Calculated properties

- Ca1 O11 Ta4 (P6322): r2SCAN meta-GGA conventional cell volume 411.8 Å³, number of atoms in the cell 32
- chernovite (yttrium orthoarsenate): DFT (PBEsol) conventional cell volume 313.7 Å³, number of atoms in the cell 24
- TiSnTe4 (P3m1): HSE06+D3(BJ) conventional cell volume 166.1 Å³, number of atoms in the cell 6
- InSc2N3 (I-4m2): DFT (PBE) conventional cell volume (Z = 2) 181.2 Å³, volume per atom 15.10 Å³
- Ca1 Os2 Si2 (I4/mmm): r2SCAN meta-GGA conventional cell volume (10 atoms) 169.6 Å³, volume per atom 16.96 Å³
- Bi1 O9 Sm1 W2 (Pnma): revPBE conventional cell volume (52 atoms) 782.6 Å³
- Ca5Zn3 (I4/mcm): r2SCAN meta-GGA conventional cell volume (Z = 4) 940.2 Å³, volume per atom 29.38 Å³
- Na2 O7 Ru2 (Ima2): r2SCAN meta-GGA conventional cell volume 521.0 Å³, number of formula units Z 4
- carbonyl sulphide (R3m): rVV10 conventional cell volume (hexagonal axes, 9 atoms) 181.8 Å³
- Fe1 Ga2 Rh3 (P4/mmm): DFT (PBEsol) conventional cell volume (Z = 1) 79.44 Å³
- Ag1 Eu1 Mg2 Si1 (I4mm): DFT (PBEsol) conventional cell volume 218.8 Å³, number of atoms in the cell 10
- LaNi3Cu2 (P6/mmm): MACE-MPA-0 (machine-learned potential) conventional cell volume (6 atoms) 89.62 Å³